Computed values

Compound	Symmetry	Theory	Result
rhombohedral Ag3 Bi2 Na3	R-3m	MACE-MPA-0 (machine-learned potential)	unit cell volume (hexagonal axes, 24 atoms) 660.1 Å³; volume per atom 27.50 Å³
cubic Ba1 Na1 O6 Tb1 W1	F-43m	r2SCAN meta-GGA	unit cell volume (40 atoms) 577.6 Å³; volume per atom 14.44 Å³
orthorhombic Ge3 Pt4 Si1	Pmm2	DFT (PBEsol)	cell volume 156.9 Å³; number of formula units Z 1
Hg3(BF4)2	R-3m	r²SCAN+rVV10	volume of the conventional unit cell (hexagonal axes) 592.4 Å³; number of formula units Z 3